Computed values

Task: estimate the r²SCAN shifted to the HSE06 gap with spin–orbit coupling result for TlNaRbSb [R3m, #160].
Answer: static refractive index n(0) 3.37, optical permittivity ε_opt 11.3, refractive index at 589 nm 3.85, long-wavelength Δn 0.616, double refraction for 589 nm light 1.055 and direct-transition absorption onset at α = 1 × 10⁴ cm⁻¹ 0.98 eV

Q: What does r²SCAN shifted to the HSE06 gap give for Zr2AcLiN4 [Cmcm, #63]?
A: The static refractive index n(0) is 2.89, the optical permittivity ε_opt is 8.36, the refractive index at 589 nm is 3.26, the long-wavelength Δn is 0.178, the double refraction for 589 nm light is 0.597 and the direct-transition absorption onset at α = 1 × 10⁴ cm⁻¹ is 1.54 eV.

Task: estimate the r²SCAN+rVV10 shifted to the HSE06 gap result for InNaP2S6 [Fdd2, #43].
Answer: static refractive index n(0) 2.19, optical permittivity ε_opt 4.78, refractive index at 589 nm 2.28, long-wavelength Δn 0.156, double refraction for 589 nm light 0.183 and Abbe number 18

Task: estimate the r²SCAN shifted to the HSE06 gap result for SrBF10P [P-62m, #189].
Answer: static refractive index n(0) 1.36, optical permittivity ε_opt 1.86, refractive index at 589 nm 1.37, long-wavelength Δn 0.001, double refraction for 589 nm light 0.001 and Abbe number 150

Task: estimate the r²SCAN+rVV10 shifted to the HSE06 gap result for KVBr2F4 [C2/m].
Answer: static refractive index n(0) 2.24, optical permittivity ε_opt 5.01, refractive index at 589 nm 1.81, long-wavelength Δn 0.816, double refraction for 589 nm light 0.349 and direct-transition absorption onset at α = 1 × 10⁴ cm⁻¹ 1.72 eV

Task: estimate the r²SCAN shifted to the HSE06 gap result for VUTlO6 [C2, #5].
Answer: static refractive index n(0) 1.94, optical permittivity ε_opt 3.78, refractive index at 589 nm 2.00, long-wavelength Δn 0.154, double refraction for 589 nm light 0.157 and Abbe number 24

Task: estimate the r²SCAN+U shifted to the HSE06 gap result for Ca2Co2B2P4O16(OH)2·4H2O [P-1, #2].
Answer: static refractive index n(0) 1.60, optical permittivity ε_opt 2.56, refractive index at 589 nm 1.61, long-wavelength Δn 0.032, double refraction for 589 nm light 0.033 and Abbe number 76

Q: What does r²SCAN shifted to the HSE06 gap give for SnZnKRb [P21/m, #11]?
A: The static refractive index n(0) is 3.07, the optical permittivity ε_opt is 9.41, the refractive index at 589 nm is 4.30, the long-wavelength Δn is 0.633, the double refraction for 589 nm light is 1.550 and the direct-transition absorption onset at α = 1 × 10⁴ cm⁻¹ is 0.96 eV.

Task: estimate the r²SCAN+rVV10 shifted to the HSE06 gap result for BiNO6Se [C2/c, #15].
Answer: static refractive index n(0) 1.97, optical permittivity ε_opt 3.89, refractive index at 589 nm 2.02, long-wavelength Δn 0.218, double refraction for 589 nm light 0.234 and Abbe number 29

Q: What does r²SCAN+rVV10 shifted to the HSE06 gap give for ordered Cs0.5Li0.5PbBr3 [R3, #146]?
A: The static refractive index n(0) is 2.05, the optical permittivity ε_opt is 4.20, the refractive index at 589 nm is 2.16, the long-wavelength Δn is 0.018, the double refraction for 589 nm light is 0.029 and the Abbe number is 12.

Q: What does r²SCAN shifted to the HSE06 gap give for Cs2MnFeC6N6 [Fm-3m, #225]?
A: The static refractive index n(0) is 1.76, the optical permittivity ε_opt is 3.08, the refractive index at 589 nm is 1.79, the Abbe number is 34, the direct-transition absorption onset at α = 1 × 10⁴ cm⁻¹ is 5.27 eV and the calculated E_onset − Eg is 0.42 eV.

Task: estimate the r²SCAN+rVV10 shifted to the HSE06 gap result for CuRb2ICl3 [Aea2, #41].
Answer: static refractive index n(0) 1.86, optical permittivity ε_opt 3.46, refractive index at 589 nm 2.02, long-wavelength Δn 0.064, double refraction for 589 nm light 0.049 and direct-transition absorption onset at α = 1 × 10⁴ cm⁻¹ 2.47 eV

Q: What does r²SCAN+rVV10 shifted to the HSE06 gap give for C5H5BrN2 [P21/c]?
A: The static refractive index n(0) is 1.84, the optical permittivity ε_opt is 3.40, the refractive index at 589 nm is 1.90, the long-wavelength Δn is 0.313, the double refraction for 589 nm light is 0.357 and the Abbe number is 20.

Task: estimate the r²SCAN+rVV10 shifted to the HSE06 gap result for La2SnI2 [P-3m1].
Answer: static refractive index n(0) 3.56, optical permittivity ε_opt 12.7, refractive index at 589 nm 2.35, long-wavelength Δn 0.906, double refraction for 589 nm light 1.188 and direct-transition absorption onset at α = 1 × 10⁴ cm⁻¹ 0.66 eV

Task: estimate the r²SCAN shifted to the HSE06 gap result for NbY3O7 [P-1, #2].
Answer: static refractive index n(0) 2.04, optical permittivity ε_opt 4.17, refractive index at 589 nm 2.09, long-wavelength Δn 0.058, double refraction for 589 nm light 0.064 and Abbe number 32

Q: What does r²SCAN shifted to the HSE06 gap give for Bi2Ag5F12 [C2/m, #12]?
A: The static refractive index n(0) is 2.27, the optical permittivity ε_opt is 5.15, the long-wavelength Δn is 0.666, the double refraction for 589 nm light is 1.269 and the direct-transition absorption onset at α = 1 × 10⁴ cm⁻¹ is 1.42 eV.

Task: estimate the r²SCAN shifted to the HSE06 gap result for RuMg2LiH7 [P63/mmc, #194].
Answer: static refractive index n(0) 1.98, optical permittivity ε_opt 3.93, refractive index at 589 nm 2.03, long-wavelength Δn 0.095, double refraction for 589 nm light 0.106 and Abbe number 31

Q: What does r²SCAN+rVV10 shifted to the HSE06 gap give for TlPbSbBr6 [P-31c]?
A: The static refractive index n(0) is 2.23, the optical permittivity ε_opt is 4.97, the refractive index at 589 nm is 2.40, the long-wavelength Δn is 0.014, the double refraction for 589 nm light is 0.008 and the direct-transition absorption onset at α = 1 × 10⁴ cm⁻¹ is 2.83 eV.

Task: estimate the r²SCAN shifted to the HSE06 gap result for BiZrSbO6 [P-31c].
Answer: static refractive index n(0) 2.13, optical permittivity ε_opt 4.53, refractive index at 589 nm 2.19, long-wavelength Δn 0.064, double refraction for 589 nm light 0.063 and Abbe number 25

Q: What does r²SCAN+rVV10 shifted to the HSE06 gap give for AgS2IO8 [C2/m, #12]?
A: The static refractive index n(0) is 1.90, the optical permittivity ε_opt is 3.62, the refractive index at 589 nm is 1.96, the long-wavelength Δn is 0.370, the double refraction for 589 nm light is 0.426 and the Abbe number is 22.

Task: estimate the r²SCAN shifted to the HSE06 gap result for CoSr2H5 [I4mm, #107].
Answer: static refractive index n(0) 2.56, optical permittivity ε_opt 6.57, refractive index at 589 nm 1.96, long-wavelength Δn 0.330, double refraction for 589 nm light 0.447 and direct-transition absorption onset at α = 1 × 10⁴ cm⁻¹ 1.25 eV

Q: What does r²SCAN shifted to the HSE06 gap give for Sr2LiIO6 [C2/m, #12]?
A: The static refractive index n(0) is 1.83, the optical permittivity ε_opt is 3.36, the refractive index at 589 nm is 1.86, the long-wavelength Δn is 0.007, the double refraction for 589 nm light is 0.007 and the Abbe number is 51.

Task: estimate the r²SCAN shifted to the HSE06 gap result for SnRuNbLi [F-43m, #216].
Answer: static refractive index n(0) 4.64, optical permittivity ε_opt 21.5, refractive index at 589 nm 6.40, direct-transition absorption onset at α = 1 × 10⁴ cm⁻¹ 1.74 eV, calculated E_onset − Eg 0.74 eV and direct-transition absorption onset at α = 10 × 10⁴ cm⁻¹ 1.80 eV

Task: estimate the r²SCAN+U shifted to the HSE06 gap result for Mn3Fe2Sb(PO4)6 [P1].
Answer: static refractive index n(0) 1.79, optical permittivity ε_opt 3.20, refractive index at 589 nm 1.88, long-wavelength Δn 0.131, double refraction for 589 nm light 0.226 and direct-transition absorption onset at α = 1 × 10⁴ cm⁻¹ 2.30 eV